Crystal & Space group & Functional & Energy separation between the two highest valence bands [eV] \\
\hline
monoclinic Tl4PoSe4 & C2/m & r²SCAN+rVV10 & 0.44 \\
orthorhombic Li3AsSe4 & Pmn2_1 & r²SCAN & 0.06 \\
tetragonal Li3B5O8(OH)2 & P4_12_12 & r²SCAN & 0.00 \\
monoclinic Ca2LaSbO6 & Pc & r²SCAN & 0.00 \\
monoclinic Ra2GaGeN & P2_1/m & r²SCAN+rVV10 & 0.32 \\
rhombohedral ZrS2 & R-3m & r²SCAN+rVV10 & 0.07 \\
triclinic NaLiCO3 & P1 & r²SCAN & 0.00 \\
tetragonal Zn2AsCl & I-42d & r²SCAN & 0.00 \\
Cs2NaRh3F12 & R-3m & r²SCAN & 0.00 \\
orthorhombic CsLaBeSe3 & Cmcm & r²SCAN+rVV10 & 0.00 \\
trigonal ZrMo2O8 & P-3m1 & r²SCAN & 0.00 \\
orthorhombic Ba3TeO4Br2 & Amm2 & r²SCAN+rVV10 & 0.27 \\